DFT results

With r2SCAN meta-GGA, we obtain for Al₅Ag₂Ba (space group Immm, no. 71) a plasma frequency of 4.95 eV, a square root of the mean-square Fermi velocity of 8.20 ×10⁵ m/s, an interconnect figure of merit ρλ of 17.2 ×10⁻¹⁶ Ω m², a minimum plasma frequency of 4.10 eV, a largest principal value of ω_p of 5.97 eV and a ρλ product along the best axis of 12.3 ×10⁻¹⁶ Ω m².

Calculations on Zr6MoAu (space group I4/mmm) with r2SCAN meta-GGA yield a plasma frequency of 3.53 eV, a square root of the mean-square Fermi velocity of 3.36 ×10⁵ m/s, an interconnect figure of merit ρλ of 14.1 ×10⁻¹⁶ Ω m², a minimum plasma frequency of 3.08 eV, a largest principal value of ω_p of 3.74 eV and a ρλ product along the best axis of 12.7 ×10⁻¹⁶ Ω m².

Calculations on GaNi₄Sc (space group F4̄3m, no. 216) with r2SCAN meta-GGA yield a plasma frequency of 3.64 eV, a square root of the mean-square Fermi velocity of 2.92 ×10⁵ m/s and an interconnect figure of merit ρλ of 11.4 ×10⁻¹⁶ Ω m².

Calculations on Pd₂CaAs₂ (space group P4/mmm, no. 123) with r2SCAN meta-GGA yield a plasma frequency of 4.71 eV, a square root of the mean-square Fermi velocity of 7.50 ×10⁵ m/s, an interconnect figure of merit ρλ of 17.6 ×10⁻¹⁶ Ω m², a minimum plasma frequency of 4.65 eV, a largest principal value of ω_p of 4.84 eV and a ρλ product along the best axis of 16.1 ×10⁻¹⁶ Ω m².

With r2SCAN meta-GGA, we obtain for ordered Ba₀.₅Sr₀.₅Pt₂Sn (space group P6̄m2, no. 187) a plasma frequency of 5.66 eV, a square root of the mean-square Fermi velocity of 8.21 ×10⁵ m/s, an interconnect figure of merit ρλ of 13.9 ×10⁻¹⁶ Ω m², a minimum plasma frequency of 1.63 eV, a largest principal value of ω_p of 6.83 eV and a ρλ product along the best axis of 9.66 ×10⁻¹⁶ Ω m².

With r2SCAN meta-GGA, we obtain for GaPt₇Ge₂ (space group I4/mmm, no. 139) a plasma frequency of 4.06 eV, a square root of the mean-square Fermi velocity of 5.00 ×10⁵ m/s, an interconnect figure of merit ρλ of 16.3 ×10⁻¹⁶ Ω m², a minimum plasma frequency of 3.91 eV, a largest principal value of ω_p of 4.33 eV and a ρλ product along the best axis of 13.6 ×10⁻¹⁶ Ω m².

With r2SCAN meta-GGA, we obtain for SnCu₅As (space group P4/mmm, no. 123) a plasma frequency of 5.83 eV, a square root of the mean-square Fermi velocity of 8.55 ×10⁵ m/s, an interconnect figure of merit ρλ of 12.9 ×10⁻¹⁶ Ω m², a minimum plasma frequency of 5.56 eV, a largest principal value of ω_p of 5.95 eV and a ρλ product along the best axis of 12.7 ×10⁻¹⁶ Ω m².

Calculations on Rh₆BaSi₄ (space group P6̄m2, no. 187) with r2SCAN meta-GGA yield a plasma frequency of 3.08 eV, a square root of the mean-square Fermi velocity of 4.18 ×10⁵ m/s, an interconnect figure of merit ρλ of 22.8 ×10⁻¹⁶ Ω m², a minimum plasma frequency of 2.94 eV, a largest principal value of ω_p of 3.35 eV and a ρλ product along the best axis of 19.6 ×10⁻¹⁶ Ω m².

Calculations on Zn₂Pd₃Sc₃ (space group P6₃/mcm, no. 193) with r2SCAN meta-GGA yield a plasma frequency of 3.27 eV, a square root of the mean-square Fermi velocity of 2.90 ×10⁵ m/s, an interconnect figure of merit ρλ of 14.8 ×10⁻¹⁶ Ω m², a minimum plasma frequency of 3.06 eV, a largest principal value of ω_p of 3.65 eV and a ρλ product along the best axis of 11.5 ×10⁻¹⁶ Ω m².

With r2SCAN meta-GGA, we obtain for BiAl₃Pd₁₂ (space group P4/mmm, no. 123) a plasma frequency of 3.40 eV, a square root of the mean-square Fermi velocity of 3.26 ×10⁵ m/s, an interconnect figure of merit ρλ of 16.9 ×10⁻¹⁶ Ω m², a minimum plasma frequency of 2.97 eV, a largest principal value of ω_p of 3.60 eV and a ρλ product along the best axis of 15.3 ×10⁻¹⁶ Ω m².

Calculations on Sn₆Ni₄Sc (space group I4̄2m, no. 121) with r2SCAN meta-GGA yield a plasma frequency of 3.68 eV, a square root of the mean-square Fermi velocity of 4.57 ×10⁵ m/s, an interconnect figure of merit ρλ of 17.8 ×10⁻¹⁶ Ω m², a minimum plasma frequency of 2.79 eV, a largest principal value of ω_p of 4.06 eV and a ρλ product along the best axis of 14.7 ×10⁻¹⁶ Ω m².

Calculations on Pd₈Zr₂Si (space group Immm, no. 71) with r2SCAN meta-GGA yield a plasma frequency of 2.91 eV, a square root of the mean-square Fermi velocity of 3.91 ×10⁵ m/s, an interconnect figure of merit ρλ of 26.4 ×10⁻¹⁶ Ω m², a minimum plasma frequency of 2.02 eV, a largest principal value of ω_p of 3.63 eV and a ρλ product along the best axis of 15.9 ×10⁻¹⁶ Ω m².

Calculations on InZr₂Sb₃ (space group P4̄m2, no. 115) with r2SCAN meta-GGA yield a plasma frequency of 3.71 eV, a square root of the mean-square Fermi velocity of 6.14 ×10⁵ m/s, an interconnect figure of merit ρλ of 23.2 ×10⁻¹⁶ Ω m², a minimum plasma frequency of 1.86 eV, a largest principal value of ω_p of 4.35 eV and a ρλ product along the best axis of 17.0 ×10⁻¹⁶ Ω m².

Calculations on Pd₄HfMg₃ (space group I4/mmm, no. 139) with r2SCAN meta-GGA yield a plasma frequency of 5.80 eV, a square root of the mean-square Fermi velocity of 6.33 ×10⁵ m/s, an interconnect figure of merit ρλ of 9.80 ×10⁻¹⁶ Ω m², a minimum plasma frequency of 5.72 eV, a largest principal value of ω_p of 5.97 eV and a ρλ product along the best axis of 8.90 ×10⁻¹⁶ Ω m².

With r2SCAN meta-GGA, we obtain for ordered Mg₀.₇₅Zn₀.₂₅Au (space group P4/mmm, no. 123) a plasma frequency of 8.13 eV, a square root of the mean-square Fermi velocity of 13.0 ×10⁵ m/s, an interconnect figure of merit ρλ of 9.97 ×10⁻¹⁶ Ω m², a minimum plasma frequency of 7.36 eV, a largest principal value of ω_p of 8.49 eV and a ρλ product along the best axis of 9.23 ×10⁻¹⁶ Ω m².

Calculations on BiLa₂N (space group P4/nmm, no. 129) with r2SCAN+rVV10 yield a plasma frequency of 0.62 eV, a square root of the mean-square Fermi velocity of 2.56 ×10⁵ m/s, an interconnect figure of merit ρλ of 346 ×10⁻¹⁶ Ω m², a minimum plasma frequency of 0.61 eV, a largest principal value of ω_p of 0.65 eV and a ρλ product along the best axis of 305 ×10⁻¹⁶ Ω m².